First-principles data

r²SCAN gives InNi2Sc2 (space group #127) an E_hull of 14 meV/atom, a cohesive energy (E_coh) of 4.48 eV atom⁻¹, a total DOS at the Fermi energy of 0.53 per eV per atom, a Sommerfeld constant without mass enhancement of 6.25 mJ/(mol K²) and a crystallographic density Dx of 6.33 g/cm³.
r²SCAN predicts that CuRh2Y4 (space group #166) has an E_hull of 50 meV/atom, a cohesive energy (E_coh) of 5.04 eV atom⁻¹, a total DOS at the Fermi energy of 0.68 per eV per atom, a Sommerfeld constant without mass enhancement of 11.27 mJ/(mol K²) and a crystallographic density Dx of 6.52 g/cm³.
r2SCAN+rVV10 gives Bi3Ca5F (space group #140) a vib. entropy (50 K) of 56.7 J/(mol K), a vib. entropy (100 K) of 144.9 J/(mol K), a vib. entropy (200 K) of 273.6 J/(mol K), a vib. entropy (298 K) of 356.4 J/(mol K), a vib. entropy (600 K) of 510.3 J/(mol K) and a vib. entropy (1000 K) of 623.7 J/(mol K).
r²SCAN predicts that CuRuNiGe (space group #216) has an E_hull of 76 meV/atom, a cohesive energy (E_coh) of 4.78 eV atom⁻¹, a total DOS at the Fermi energy of 0.47 per eV per atom, a Sommerfeld constant without mass enhancement of 4.40 mJ/(mol K²) and a crystallographic density Dx of 10.02 g/cm³.
PET-OMAD-S (machine-learned potential) gives InAlP2 (space group Pmm2) a lowest optical phonon frequency at Γ (imaginary shown as negative) of 49.82 cm^-1, an isotropically averaged linear thermal expansion coefficient (TEC) at 300 K of 2.970 ppm/K, a Grüneisen parameter at 300 K of 0.414, a constant-pressure heat capacity (Cp) at 300 K of 87.04 J/(mol K) and a standard entropy at 298.15 K of 111.96 J/(mol K).
r²SCAN gives BaMg6Au3 (space group P21/m) an E_hull of 58 meV/atom, a cohesive energy (E_coh) of 2.72 eV atom⁻¹, a total DOS at the Fermi energy of 0.43 per eV per atom, a Sommerfeld constant without mass enhancement of 10.1 mJ/(mol K²), a crystallographic density Dx of 6.18 g/cm³ and a formation energy E_f calculated with spin–orbit coupling (SOC) of -0.474 eV atom⁻¹.
r²SCAN gives CrV2Ge6 (space group #21) an E_hull of 120 meV/atom, a cohesive energy (E_coh) of 4.04 eV atom⁻¹, a total DOS at the Fermi energy of 0.23 per eV per atom, a Sommerfeld constant without mass enhancement of 4.86 mJ/(mol K²) and a crystallographic density Dx of 7.49 g/cm³.
r²SCAN predicts that CdNa6Ge2 (space group #12) has an E_hull of 0.0 meV/atom, a cohesive energy (E_coh) of 1.85 eV atom⁻¹, a total DOS at the Fermi energy of 0.03 per eV per atom, a Sommerfeld constant without mass enhancement of 0.63 mJ/(mol K²) and a crystallographic density Dx of 2.80 g/cm³.
r2SCAN+rVV10 gives SnHfSe4 (space group #12) an E_hull of 60 meV/atom, a cohesive energy (E_coh) of 4.43 eV atom⁻¹, a total DOS at the Fermi energy of 0.12 per eV per atom, a Sommerfeld constant without mass enhancement of 1.68 mJ/(mol K²), a crystallographic density Dx of 6.45 g/cm³ and a formation energy E_f calculated with spin–orbit coupling (SOC) of -0.933 eV atom⁻¹.
r²SCAN gives Zr6RuSi2 (space group P-62m) an E_hull of 114 meV/atom, a cohesive energy (E_coh) of 6.13 eV atom⁻¹, a total DOS at the Fermi energy of 1.13 per eV per atom, a Sommerfeld constant without mass enhancement of 24.03 mJ/(mol K²) and a crystallographic density Dx of 6.60 g/cm³.
r²SCAN predicts that IrRhMo2 (space group #25) has an E_hull of 0.0 meV/atom, a cohesive energy (E_coh) of 6.23 eV atom⁻¹, a total DOS at the Fermi energy of 0.69 per eV per atom, a Sommerfeld constant without mass enhancement of 6.48 mJ/(mol K²), a crystallographic density Dx of 13.84 g/cm³ and a formation energy E_f calculated with spin–orbit coupling (SOC) of -0.270 eV atom⁻¹.
r2SCAN+rVV10 gives a-Ta2O5-SiO2-HfO2-Al2O3 (molar ratio 40:26.7:25.2:8.1) (remark: a learned potential made the glass) a phonon entropy Sph (T = 300 K) of 2.26 k_B per atom and a ZPE of 78.4 meV/atom.
PBEsol+DMFT predicts that CoCu2Ti4 (space group R-3m) (on the lattice of CoCu2Al4) has a Sommerfeld coefficient γ of 18.949 mJ/(mol K²).
r²SCAN predicts that IrMg2Sc (space group #63) has an E_hull of 68 meV/atom, a cohesive energy (E_coh) of 4.14 eV atom⁻¹, a total DOS at the Fermi energy of 0.47 per eV per atom, a Sommerfeld constant without mass enhancement of 4.44 mJ/(mol K²), a crystallographic density Dx of 6.06 g/cm³ and a formation energy E_f calculated with spin–orbit coupling (SOC) of -0.482 eV atom⁻¹.
r²SCAN predicts that Sn3IrY3 (space group #12) has an E_hull of 20 meV/atom, a cohesive energy (E_coh) of 5.04 eV atom⁻¹, a total DOS at the Fermi energy of 0.63 per eV per atom, a Sommerfeld constant without mass enhancement of 10.43 mJ/(mol K²), a crystallographic density Dx of 7.73 g/cm³ and a formation energy E_f calculated with spin–orbit coupling (SOC) of -0.860 eV atom⁻¹.
PET-OMAD-S (machine-learned potential) predicts that Al2AsSb (space group #156) has a standard entropy at 298.15 K of 125.20 J/(mol K).
r2SCAN+rVV10 gives SnY8As3Te4 (space group #166) an E_hull of 18 meV/atom, a cohesive energy (E_coh) of 5.24 eV atom⁻¹, a total DOS at the Fermi energy of 0.36 per eV per atom, a Sommerfeld constant without mass enhancement of 13.6 mJ/(mol K²), a crystallographic density Dx of 5.92 g/cm³ and a formation energy E_f calculated with spin–orbit coupling (SOC) of -1.644 eV atom⁻¹.
r²SCAN predicts that CuCo2V (space group #225) has an E_hull of 60 meV/atom, a cohesive energy (E_coh) of 4.52 eV atom⁻¹, a total DOS at the Fermi energy of 0.57 per eV per atom, a Sommerfeld constant without mass enhancement of 5.32 mJ/(mol K²) and a crystallographic density Dx of 8.46 g/cm³.
r2SCAN+U+rVV10 predicts that MoO5P (space group #85) has a Cv (T = 50 K) of 12.6 J/(mol K), a Cv (T = 100 K) of 42.0 J/(mol K), a Cv (T = 200 K) of 86.8 J/(mol K), a Cv (T = 298 K) of 112.7 J/(mol K), a Cv (T = 600 K) of 150.5 J/(mol K) and a Cv (T = 1000 K) of 164.5 J/(mol K).
r2SCAN+rVV10 gives Pt2La6Se3S (space group #12) an E_hull of 48 meV/atom, a cohesive energy (E_coh) of 5.98 eV atom⁻¹, a total DOS at the Fermi energy of 0.69 per eV per atom, a Sommerfeld constant without mass enhancement of 19.6 mJ/(mol K²), a crystallographic density Dx of 7.42 g/cm³ and a formation energy E_f calculated with spin–orbit coupling (SOC) of -1.904 eV atom⁻¹.
r2SCAN+rVV10 gives Ti2PS2 (space group #166) an E_hull of 73 meV/atom, a cohesive energy (E_coh) of 5.31 eV atom⁻¹, a total DOS at the Fermi energy of 0.48 per eV per atom, a Sommerfeld constant without mass enhancement of 5.70 mJ/(mol K²) and a crystallographic density Dx of 3.57 g/cm³.
r2SCAN+rVV10 gives SnCaBaSb2 (space group #36) a vib. entropy (50 K) of 49.0 J/(mol K), a vib. entropy (100 K) of 110.0 J/(mol K), a vib. entropy (200 K) of 188.5 J/(mol K), a vib. entropy (298 K) of 236.5 J/(mol K), a vib. entropy (600 K) of 322.5 J/(mol K) and a vib. entropy (1000 K) of 386.0 J/(mol K).
r²SCAN predicts that BaSiTeO6 (space group #163) has a Cv (T = 50 K) of 26.1 J/(mol K), a Cv (T = 100 K) of 58.5 J/(mol K), a Cv (T = 200 K) of 116.1 J/(mol K), a Cv (T = 298 K) of 155.7 J/(mol K), a Cv (T = 600 K) of 201.6 J/(mol K) and a Cv (T = 1000 K) of 216.0 J/(mol K).
PBEsol+DMFT gives TaRuNiSi3 (space group R3m) a Sommerfeld coefficient γ of 5.628 mJ/(mol K²).
r²SCAN predicts that CuNi2Co (space group #166) has an E_hull of 38 meV/atom, a cohesive energy (E_coh) of 4.46 eV atom⁻¹, a total DOS at the Fermi energy of 0.83 per eV per atom, a Sommerfeld constant without mass enhancement of 7.76 mJ/(mol K²) and a crystallographic density Dx of 9.24 g/cm³.
r²SCAN predicts that Ga3RuSc3Si2 (space group #189) has an E_hull of 36 meV/atom, a cohesive energy (E_coh) of 4.76 eV atom⁻¹, a total DOS at the Fermi energy of 0.23 per eV per atom, a Sommerfeld constant without mass enhancement of 4.95 mJ/(mol K²) and a crystallographic density Dx of 5.48 g/cm³.
r²SCAN gives YAu3Al7 (space group R-3c) an E_hull of 0.0 meV/atom, a cohesive energy (E_coh) of 4.16 eV atom⁻¹, a total DOS at the Fermi energy of 0.18 per eV per atom, a Sommerfeld constant without mass enhancement of 4.6 mJ/(mol K²), a crystallographic density Dx of 7.35 g/cm³ and a formation energy E_f calculated with spin–orbit coupling (SOC) of -0.597 eV atom⁻¹.
r²SCAN gives CoTi4Zr (space group #12) an E_hull of 77 meV/atom, a cohesive energy (E_coh) of 4.92 eV atom⁻¹, a total DOS at the Fermi energy of 0.85 per eV per atom, a Sommerfeld constant without mass enhancement of 11.94 mJ/(mol K²) and a crystallographic density Dx of 5.58 g/cm³.
r²SCAN predicts that Mn2Ca2As2N (space group #139) has an E_hull of 0.0 meV/atom, a cohesive energy (E_coh) of 4.05 eV atom⁻¹, a total DOS at the Fermi energy of 0.22 per eV per atom, a Sommerfeld constant without mass enhancement of 3.64 mJ/(mol K²) and a crystallographic density Dx of 4.61 g/cm³.
PET-OMAD-S (machine-learned potential) predicts that PbSi4C5 (space group #82) has a lowest optical phonon frequency at Γ (imaginary shown as negative) of 173.0 cm^-1, an isotropically averaged linear thermal expansion coefficient (TEC) at 300 K of 3.372 ppm/K, a Grüneisen parameter at 300 K of 0.870, a constant-pressure heat capacity (Cp) at 300 K of 151.9 J/(mol K) and a standard entropy at 298.15 K of 120.6 J/(mol K).
r²SCAN predicts that ScCo3Ru3P4 (space group P-6m2) has an E_hull of 18 meV/atom, a cohesive energy (E_coh) of 5.36 eV atom⁻¹, a total DOS at the Fermi energy of 0.47 per eV per atom, a Sommerfeld constant without mass enhancement of 12.2 mJ/(mol K²) and a crystallographic density Dx of 7.82 g/cm³.
r²SCAN predicts that AlAg2Sc (space group #194) has an E_hull of 58 meV/atom, a cohesive energy (E_coh) of 3.61 eV atom⁻¹, a total DOS at the Fermi energy of 0.55 per eV per atom, a Sommerfeld constant without mass enhancement of 5.24 mJ/(mol K²) and a crystallographic density Dx of 6.43 g/cm³.